{"compound": "CaFeRuB₂", "space_group": "I4̄m2", "method": "r2SCAN meta-GGA", "m(Fe) [Bohr magnetons]": 1.87, "m(Ru) [Bohr magnetons]": 0.14, "m(B) [Bohr magnetons]": -0.08}
{"compound": "Eu₂GeB₂O₈", "space_group": "Pbcn", "method": "r2SCAN meta-GGA", "m(Eu) [Bohr magnetons]": 5.97}
{"compound": "PdPt8", "space_group": "I4/mmm", "method": "r2SCAN meta-GGA", "m(Pd) [Bohr magnetons]": 0.37}
{"compound": "Na₃CeU₂Se₆", "space_group": "C2/m", "method": "r2SCAN+rVV10", "m(Ce) [Bohr magnetons]": 1.09, "m(U) [Bohr magnetons]": 2.64}
{"compound": "Na₃CoIn₃O₈", "space_group": "R3̄m", "method": "r2SCAN+U", "m(Co) [Bohr magnetons]": 1.15}
{"compound": "Cs2MnTaS4", "space_group": "Fddd", "method": "r2SCAN+rVV10", "m(Mn) [Bohr magnetons]": 3.67, "m(Ta) [Bohr magnetons]": -0.14}
{"compound": "Li₃Ni₂PtO₆", "space_group": "C2/m", "method": "r2SCAN+U", "m(Ni) [Bohr magnetons]": 1.57, "m(Pt) [Bohr magnetons]": -0.18}
{"compound": "Sc₈NiAu₂", "space_group": "C2/m", "method": "r2SCAN meta-GGA", "m(Ni) [Bohr magnetons]": 0.53}
{"compound": "La₄SnGeO", "space_group": "Cmcm", "method": "r2SCAN meta-GGA", "m(Sn) [Bohr magnetons]": -0.04, "m(Ge) [Bohr magnetons]": -0.04}
{"compound": "Mg₂Ni₃Rh", "space_group": "P6₃/mmc", "method": "r2SCAN meta-GGA", "m(Ni) [Bohr magnetons]": 0.47, "m(Rh) [Bohr magnetons]": 0.31}
{"compound": "CsAg₂P₆O₁₈", "space_group": "C2/m", "method": "r2SCAN meta-GGA", "m(Ag) [Bohr magnetons]": 0.27}
{"compound": "Na₂PuS₃", "space_group": "C2/m", "method": "r2SCAN meta-GGA", "m(Pu) [Bohr magnetons]": 4.03}
{"compound": "TiCo₄Al", "space_group": "F4̄3m", "method": "r2SCAN meta-GGA", "m(Ti) [Bohr magnetons]": -0.65, "m(Co) [Bohr magnetons]": 1.63}
{"compound": "Fr₃OsO₄", "space_group": "I4/mmm", "method": "r2SCAN meta-GGA", "m(Os) [Bohr magnetons]": 0.34}
{"compound": "C₂₄H₃₆N₂NiO₈", "space_group": "P1", "method": "r2SCAN+rVV10", "m(Ni) [Bohr magnetons]": 1.62}
{"compound": "CaEu₂UO₆", "space_group": "P2₁/c", "method": "r2SCAN meta-GGA", "m(Eu) [Bohr magnetons]": 6.36, "m(U) [Bohr magnetons]": 0.82}
{"compound": "BaPuN₂", "space_group": "P6₃/mmc", "method": "r2SCAN meta-GGA", "m(Pu) [Bohr magnetons]": 3.78, "m(N) [Bohr magnetons]": -0.20}
{"compound": "Eu₄Mg₄Fe₃H₂₂", "space_group": "P4̄3m", "method": "r2SCAN meta-GGA", "m(Eu) [Bohr magnetons]": 6.62, "m(Fe) [Bohr magnetons]": 0.06}
{"compound": "C₂₆H₂₈CoN₆O₈", "space_group": "P1̄", "method": "r2SCAN+rVV10", "m(Co) [Bohr magnetons]": 2.59}
{"compound": "BaPtRuO₆", "space_group": "P312", "method": "r2SCAN meta-GGA", "m(Pt) [Bohr magnetons]": -0.07, "m(Ru) [Bohr magnetons]": 1.17, "m(O) [Bohr magnetons]": 0.08}
{"compound": "Hf₆Co₅Ir", "space_group": "Immm", "method": "r2SCAN meta-GGA", "m(Ir) [Bohr magnetons]": 0.23}
{"compound": "YV4Fe8", "space_group": "I4/mmm", "method": "r2SCAN meta-GGA", "m(Y) [Bohr magnetons]": -0.32, "m(V) [Bohr magnetons]": -1.38}
{"compound": "RbTl₂MoF₆", "space_group": "P2₁/c", "method": "r2SCAN+U", "m(Mo) [Bohr magnetons]": 1.76}